DFT results

the study of a defect in DD-RSH-CAM (with r2SCAN's lattice and size correction) run on magnesium palladium fluoride (MgPdF6) (space group R-3, No. 148), Li substituting for Mg finished: DD-RSH-CAM donor ionization energy = 6.09 eV, acceptor charge transition level (CTL) of the defect above EV in DD-RSH-CAM = 2.69 eV, distance of the deepest charge transition level from the closer band edge, calculated with DD-RSH-CAM = 2.69 eV
the study of a defect in DD-RSH-CAM (with r2SCAN+rVV10's lattice and size correction) run on SnBrCl (space group Pnma, No. 62), Cu interstitial finished: DD-RSH-CAM donor ionization energy = 0.90 eV, acceptor charge transition level (CTL) of the defect above EV in DD-RSH-CAM = 3.03 eV, distance of the deepest charge transition level from the closer band edge, calculated with DD-RSH-CAM = 1.47 eV